| Crystal | Symmetry | Theory | Result |
|---|---|---|---|
| CaRuPtGe2 | I-4m2, no. 119 | r2SCAN meta-GGA | volume-normalized absorption cross section of a small nanosphere in water (400–700 nm) 16 μm²/μm³; volume-normalized absorption cross section of a small nanosphere in water (700–1350 nm) 6.6 μm²/μm³ |
| Y3Pd2Pt | P21/m, no. 11 | r2SCAN meta-GGA | elastic stiffness constant C44 38.5 GPa; elastic stiffness constant C55 30.3 GPa; elastic stiffness constant C66 42.4 GPa; elastic stiffness constant C15 3.5 GPa; elastic stiffness constant C25 1.1 GPa; elastic stiffness constant C35 1.6 GPa |